DFT results

compound, symmetry, functional, hull distance [meV atom⁻¹], atomization energy per atom [eV/atom], Fermi-level density of states [per eV per atom], Sommerfeld parameter γ from the bare DOS at EF [mJ/(mol K²)], ρ [g/cm^3]
Sc4RuAg3, P4/mmm, r²SCAN, 10, 4.26, 0.64, 12.16, 6.62